Simulation summary

With r²SCAN, we obtain for orthorhombic Al<sub>2</sub>SnO<sub>4</sub>F<sub>2</sub> [Pnma, orthorhombic] (at 300 kelvin) a lattice thermal conductivity within one 100 nm grain (a) of 5.3 W/(m K), a lattice thermal conductivity within one 100 nm grain (b) of 6.0 W/(m K) and a lattice thermal conductivity within one 100 nm grain (c) of 5.2 W/(m K).
Calculations on tetragonal PtScTaO<sub>6</sub> [P4<sub>2</sub>nm, tetragonal] (at 300 kelvin) with r²SCAN yield a lattice thermal conductivity within one 100 nm grain (a) of 8.1 W/(m K), a lattice thermal conductivity within one 100 nm grain (b) of 8.1 W/(m K) and a lattice thermal conductivity within one 100 nm grain (c) of 7.1 W/(m K).
With r²SCAN, we obtain for SrPtSbO6 [P312] (at 300 K) (remark: metallic, and in good metals electrons carry most of the heat; the lattice part leaves out scattering by electrons, so may be too high) a lattice thermal conductivity within one 100 nm grain (a) of 4.7 W/(m K), a lattice thermal conductivity within one 100 nm grain (b) of 4.7 W/(m K) and a lattice thermal conductivity within one 100 nm grain (c) of 2.1 W/(m K).
With r²SCAN, we obtain for tetragonal CaAu<sub>2</sub>O<sub>4</sub> [I4<sub>1</sub>/a, tetragonal] (at 600 kelvin) a lattice thermal conductivity within one 100 nm grain (a) of 3.5 W/(m K), a lattice thermal conductivity within one 100 nm grain (b) of 3.5 W/(m K) and a lattice thermal conductivity within one 100 nm grain (c) of 4.1 W/(m K).
Calculations on orthorhombic BaGa<sub>2</sub>O<sub>4</sub> [Ama2, orthorhombic] (at 300 kelvin) with r²SCAN yield a lattice thermal conductivity within one 100 nm grain (a) of 1.3 W/(m K), a lattice thermal conductivity within one 100 nm grain (b) of 1.1 W/(m K) and a lattice thermal conductivity within one 100 nm grain (c) of 0.97 W/(m K).
With r2SCAN+U, we obtain for MgMnV(PO4)2F2 [P-1] (at 300 K) a lattice thermal conductivity within one 100 nm grain (a) of 3.9 W/(m K), a lattice thermal conductivity within one 100 nm grain (b) of 6.1 W/(m K) and a lattice thermal conductivity within one 100 nm grain (c) of 4.4 W/(m K).
Calculations on monoclinic IrBr<sub>3</sub> [C2/m, monoclinic] (at 300 kelvin) with r2SCAN+rVV10 yield a lattice thermal conductivity within one 100 nm grain (a) of 5.5 W/(m K), a lattice thermal conductivity within one 100 nm grain (b) of 5.3 W/(m K) and a lattice thermal conductivity within one 100 nm grain (c) of 1.1 W/(m K).
With r²SCAN, we obtain for orthorhombic Sr<sub>2</sub>PdF<sub>6</sub> [Cmce, orthorhombic] (at 300 kelvin) a lattice thermal conductivity within one 100 nm grain (a) of 2.2 W/(m K), a lattice thermal conductivity within one 100 nm grain (b) of 2.5 W/(m K) and a lattice thermal conductivity within one 100 nm grain (c) of 2.4 W/(m K).
With r²SCAN, we obtain for orthorhombic YMgAlS<sub>4</sub> [Imma, orthorhombic] (at 300 kelvin) a lattice thermal conductivity within one 100 nm grain (a) of 3.3 W/(m K), a lattice thermal conductivity within one 100 nm grain (b) of 4.0 W/(m K) and a lattice thermal conductivity within one 100 nm grain (c) of 3.1 W/(m K).
Calculations on monoclinic Li<sub>3</sub>SbO<sub>4</sub> [P2/c, monoclinic] (at 300 kelvin) with r²SCAN yield a lattice thermal conductivity within one 100 nm grain (a) of 2.9 W/(m K), a lattice thermal conductivity within one 100 nm grain (b) of 2.8 W/(m K) and a lattice thermal conductivity within one 100 nm grain (c) of 3.9 W/(m K).
With r²SCAN, we obtain for NdBi2O4Br [P4/mmm] (at 600 K) a lattice thermal conductivity within one 100 nm grain (a) of 3.3 W/(m K), a lattice thermal conductivity within one 100 nm grain (b) of 3.3 W/(m K) and a lattice thermal conductivity within one 100 nm grain (c) of 0.54 W/(m K).
Calculations on monoclinic KBaB<sub>5</sub>O<sub>9</sub> [P2<sub>1</sub>/c, monoclinic] (at 300 kelvin) with r²SCAN yield a lattice thermal conductivity within one 100 nm grain (a) of 2.0 W/(m K), a lattice thermal conductivity within one 100 nm grain (b) of 1.3 W/(m K) and a lattice thermal conductivity within one 100 nm grain (c) of 0.76 W/(m K).
Calculations on monoclinic LaNbO<sub>4</sub> [P2/c, monoclinic] (at 600 kelvin) with r²SCAN yield a lattice thermal conductivity within one 100 nm grain (a) of 2.5 W/(m K), a lattice thermal conductivity within one 100 nm grain (b) of 2.0 W/(m K) and a lattice thermal conductivity within one 100 nm grain (c) of 2.6 W/(m K).